Q: What does DFT-r2SCAN give for hexagonal strontium zinc oxysulfide in P63mc (remark: signs depend on the cell's orientation)?
A: The piezoelectric strain coefficient (d15) is 12.1 pC/N, the piezoelectric strain coefficient (d31) is 4.7 pC/N and the piezoelectric strain coefficient (d33) is -8.2 pC/N.

Q: What does DFT-r2SCAN give for tetragonal Zn3P2S8 in P-4n2?
A: The shear modulus is 22 GPa and the Young's modulus is 57 GPa.

Q: What does DFT-r2SCAN give for orthorhombic Co2Sc6Ge in Immm?
A: The mean interband ε2 from 800 to 2500 nm is 37.

Q: What does DFT-PBEsol give for YSbO2S in P3m1?
A: The lowest optical phonon at the zone centre (negative if imaginary) is 92.45 cm⁻¹, the mean electronic relative permittivity is 8.107, the long-wavelength refractive index (mean over directions) is 2.847 and the birefringence (extraordinary less ordinary index) is -0.023.

Q: What does DFT-r2SCAN give for tetragonal IrRhSrGe2 in I-4m2 (remark: metallic, and in good metals electrons carry most of the heat)?
A: The electronic thermal conductivity by Wiedemann Franz at 300 K is 43 W/(m K), the bulk over shear modulus is 1.46, the longitudinal sound speed is 4.49 km/s, the transverse sound speed is 2.69 km/s, the mean sound speed is 2.97 km/s, the Debye temperature is 331 K and the minimum lattice thermal conductivity is 0.77 W/(m K).

Task: estimate the DFT-r2SCAN result for tetragonal GaPtTi2 in P4/mmm.
Answer: quadrupole coupling size (Ga) 25.1 MHz and highest NQR line (Ga) 12.6 MHz

Task: estimate the DFT-PBEsol result for orthorhombic Ga2CoTi in Cmcm.
Answer: density of states within about 0.2 eV of the Fermi level 0.542 states/eV per atom

Task: estimate the DFT (LDA) result for tetragonal InScYN3 in I4mm (+1.6% biaxial strain in the (001) plane).
Answer: calculated smallest direct gap 0.552 eV

Q: What does r²SCAN+U give for LaCrTeO6 in P-31c?
A: The hole mass (in the ab plane) is 7.5 m_e and the hole mass (along c) is 21 m_e.

Q: What does r²SCAN+rVV10 give for monoclinic PuPaBr5 in P21/m?
A: The cohesive energy is 4.28 eV/atom, the density is 6.83 g/cm³ and the formation energy with spin-orbit coupling is -1.670 eV/atom.

Q: What does r²SCAN+rVV10 give for tetragonal Ga2SrTe4 in I422?
A: The electron mass (in the ab plane) is 0.23 m_e and the electron mass (along c) is 0.21 m_e.

Task: estimate the r²SCAN+rVV10 result for orthorhombic antiperovskite Ba3GeO (010) with a tetragonal Pd4S (100) overlayer.
Answer: shortest distance across 3.02 Å and interface dipole 3.33 eV

Q: What does r²SCAN+rVV10 give for monoclinic InCdBr2F in P21/m?
A: The mean Bader charge (Cd) is 1.14 e, the mean Bader charge (In) is 0.85 e, the mean Bader charge (Br) is -0.58 e and the mean Bader charge (F) is -0.83 e.

Task: estimate the DFT-HSE06 result for tetragonal LiY3Mg2 in P4/mmm.
Answer: lowest optical phonon at the zone centre (negative if imaginary) 74.43 cm⁻¹

Task: estimate the DFT-r2SCAN result for tetragonal Ti5Te4 in I4/m (remark: without LO-TO splitting).
Answer: top optical phonon 276 cm-1

Task: estimate the HSE06+SOC result for mobile holes (h⁺) in tetragonal ZnCuAgSiTe4 in I-4.
Answer: highest power factor over relaxation time (300 K) 5.2 ×10¹⁰ W/(m K² s), highest power factor over relaxation time (600 K) 20 ×10¹⁰ W/(m K² s) and highest power factor over relaxation time (900 K) 40 ×10¹⁰ W/(m K² s)